Simulation summary

compound & space group & functional & cell volume [Å³] & number of atoms in the cell \\
\hline
Cu1 Ir2 & P-3m1 & r2SCAN meta-GGA & 40.44 & 3 \\